Calculated properties

Crystal; Symmetry; Method; Theoretical min. direct gap [eV]
InGa4PSb4; I-4, #82; r2SCAN0; 1.626